Calculated properties

| Compound | Symmetry | Theory | rms atomic displacement of copper per Cartesian direction at 0 K [angstrom] | rms atomic displacement of chlorine per Cartesian direction at 0 K [angstrom] |
|---|---|---|---|---|
| tolbachite (CuCl2) | C2/m | r2SCAN+rVV10 | 0.052 | 0.059 |